## Sc$_3$AlSe$_3$S$_3$ (R3, #146)
DFT-PBEsol results
unit cell volume (hexagonal axes, Z = 3): 635.9 Å³
volume per atom: 21.20 Å³

## Mg$_2$Rh$_3$In$_3$ (Immm, #71)
DFT (r2SCAN) results
unit cell volume (Z = 2): 272.6 Å³
volume per atom: 17.04 Å³

## Ba$_2$Mg$_6$In (C2/m, #12)
DFT-PBEsol results
unit cell volume (18 atoms): 528.5 Å³

## Au$_2$ZnSnS$_3$Se (P1, #1)
PET-MAD-S 1.6 (machine-learned potential) results
unit cell volume (Z = 1): 188.5 Å³
volume per atom: 23.56 Å³

## MgSiAsP (I2$_1$2$_1$2$_1$, #24)
PET-OMat-S (machine-learned potential) results
unit cell volume: 361.1 Å³
number of formula units Z: 4

## Fe2SiO4 (Pnma)
r²SCAN+rVV10 results
unit cell volume (28 atoms): 300.4 Å³

## In$_4$Si$_3$GeO$_{14}$ (Pm, #6)
DFT (r2SCAN) results
unit cell volume: 263.7 Å³
number of atoms in the cell: 22
volume per atom: 11.99 Å³

## LaTiTaO$_6$ (Pna2$_1$, #33)
DFT (r2SCAN) results
unit cell volume: 452.9 Å³
number of formula units Z: 4